First-principles data

- AgInSn2 in R3m: r2SCAN meta-GGA average volume of silver atoms by Bader partitioning 22.2 Å3, average volume of indium atoms by Bader partitioning 26.6 Å3, average volume of tin atoms by Bader partitioning 27.8 Å3
- La6Si2AsI3 in C2/m: r2SCAN+rVV10 average volume of lanthanum atoms by Bader partitioning 25.5 Å3, average volume of silicon atoms by Bader partitioning 36.1 Å3, average volume of arsenic atoms by Bader partitioning 35.3 Å3, average volume of iodine atoms by Bader partitioning 43.5 Å3
- SnIr2Zr2 in P4/mbm: r2SCAN meta-GGA average volume of zirconium atoms by Bader partitioning 12.9 Å3, average volume of iridium atoms by Bader partitioning 23.0 Å3, average volume of tin atoms by Bader partitioning 23.1 Å3
- Ru2CoHf3 in P4/mmm: r2SCAN meta-GGA average volume of hafnium atoms by Bader partitioning 13.3 Å3, average volume of cobalt atoms by Bader partitioning 17.6 Å3, average volume of ruthenium atoms by Bader partitioning 21.0 Å3
- BiRhSb in P21/c: r2SCAN meta-GGA average volume of rhodium atoms by Bader partitioning 19.5 Å3, average volume of bismuth atoms by Bader partitioning 25.8 Å3, average volume of antimony atoms by Bader partitioning 25.0 Å3
- Mo3W4Ta in Pmmm: r2SCAN meta-GGA average volume of tantalum atoms by Bader partitioning 14.2 Å3, average volume of tungsten atoms by Bader partitioning 17.1 Å3, average volume of molybdenum atoms by Bader partitioning 15.2 Å3
- NpRbH2Br8 in P-1: r2SCAN+rVV10 average volume of rubidium atoms by Bader partitioning 29.6 Å3, average volume of neptunium atoms by Bader partitioning 18.3 Å3, average volume of hydrogen atoms by Bader partitioning 5.5 Å3, average volume of bromine atoms by Bader partitioning 39.0 Å3
- NpCeSr2P4 in P2/m: r2SCAN+rVV10 average volume of strontium atoms by Bader partitioning 19.3 Å3, average volume of cerium atoms by Bader partitioning 19.9 Å3, average volume of neptunium atoms by Bader partitioning 20.9 Å3, average volume of phosphorus atoms by Bader partitioning 32.4 Å3
- NH4Sn(C2O4)F in P21/c: r2SCAN+rVV10 average volume of nitrogen atoms by Bader partitioning 15.2 Å3, average volume of hydrogen atoms by Bader partitioning 2.5 Å3, average volume of tin atoms by Bader partitioning 23.9 Å3, average volume of carbon atoms by Bader partitioning 5.1 Å3, average volume of oxygen atoms by Bader partitioning 15.5 Å3, average volume of fluorine atoms by Bader partitioning 15.7 Å3
- Mg2BO3F in Pnma: r2SCAN meta-GGA average volume of magnesium atoms by Bader partitioning 4.6 Å3, average volume of boron atoms by Bader partitioning 1.5 Å3, average volume of oxygen atoms by Bader partitioning 14.7 Å3, average volume of fluorine atoms by Bader partitioning 12.9 Å3
- Y2ZrPd3Al3 in Amm2: r2SCAN meta-GGA average volume of yttrium atoms by Bader partitioning 15.2 Å3, average volume of zirconium atoms by Bader partitioning 15.2 Å3, average volume of palladium atoms by Bader partitioning 28.3 Å3, average volume of aluminum atoms by Bader partitioning 14.0 Å3
- Pd4MnSb in C2/m: r2SCAN meta-GGA average volume of manganese atoms by Bader partitioning 11.1 Å3, average volume of palladium atoms by Bader partitioning 16.5 Å3, average volume of antimony atoms by Bader partitioning 17.8 Å3
- gallium vanadate (GaVO4) in Pnc2: r2SCAN meta-GGA average volume of gallium atoms by Bader partitioning 7.0 Å3, average volume of vanadium atoms by Bader partitioning 6.3 Å3, average volume of oxygen atoms by Bader partitioning 11.3 Å3
- Cu4YGe2 in Cmmm: r2SCAN meta-GGA average volume of yttrium atoms by Bader partitioning 15.6 Å3, average volume of copper atoms by Bader partitioning 13.3 Å3, average volume of germanium atoms by Bader partitioning 19.0 Å3
- La2Rh3SnGe4 in P-4m2: r2SCAN meta-GGA average volume of lanthanum atoms by Bader partitioning 21.5 Å3, average volume of rhodium atoms by Bader partitioning 20.6 Å3, average volume of tin atoms by Bader partitioning 21.6 Å3, average volume of germanium atoms by Bader partitioning 17.8 Å3
- Ga5RhTi6 in Immm: r2SCAN meta-GGA average volume of titanium atoms by Bader partitioning 11.5 Å3, average volume of rhodium atoms by Bader partitioning 21.5 Å3, average volume of gallium atoms by Bader partitioning 18.8 Å3